DFT results

LaB2O4F [Pbca, orthorhombic] by r²SCAN -> total (electronic + ionic) dielectric constant 10.0
KGaC2O6 [R-3, rhombohedral] by r²SCAN -> total (electronic + ionic) dielectric constant 6.7
GaTaO4 [C2/m, monoclinic] by r²SCAN -> total (electronic + ionic) dielectric constant 13.2
B2S2O9 [C2, monoclinic] by r²SCAN and r²SCAN+rVV10 -> total (electronic + ionic) dielectric constant 5.0
SrFeF5 [P2_1/c, monoclinic] by r²SCAN+U and HSE06 -> total (electronic + ionic) dielectric constant 10.2
Ca2V2O7 [P-1, triclinic] by HSE06 -> total (electronic + ionic) dielectric constant 14.2
Tl2WO4 [P-1, triclinic] by r²SCAN+U -> total (electronic + ionic) dielectric constant 16.9
BaSr2Lu4O9 [R3, rhombohedral] by r²SCAN+D3(BJ) -> total (electronic + ionic) dielectric constant 21.4
CsSmMnSe3 [Cmcm, orthorhombic] by r²SCAN+rVV10 and HSE06 -> total (electronic + ionic) dielectric constant 10.1
Sr2In2O5 [I-42m] by PBEsol -> total (electronic + ionic) dielectric constant 11.7
ordered AgPbBr0.5Cl2.5 [Cm, monoclinic] by r²SCAN -> total (electronic + ionic) dielectric constant 13.2
Y2CBr2 [R-3m, rhombohedral] by r²SCAN and r²SCAN+rVV10 -> total (electronic + ionic) dielectric constant 24.6
PbC10N2H8Br2 [C2/m, monoclinic] by r²SCAN and r²SCAN+rVV10 -> total (electronic + ionic) dielectric constant 6.3
CuCNS [P63mc], +3.6% shear strain between [0001] and [1-100] by r²SCAN -> total (electronic + ionic) dielectric constant 5.3
Al2CO [I-42d] by r²SCAN -> total (electronic + ionic) dielectric constant 10.7
Cs2NaCrF6 [R-3m] by r²SCAN+U and HSE06 -> total (electronic + ionic) dielectric constant 6.1